MACE-MPA-0 (machine-learned potential) gives Ag5InPO6 (P312) a conventional cell volume of 171.9 Å³ and a number of formula units Z of 1.
r2SCAN+D3(BJ) predicts that CBrN (P4/nmm, tetragonal) has a cell volume V of 135.7 Å³ and a number of atoms in the cell of 6.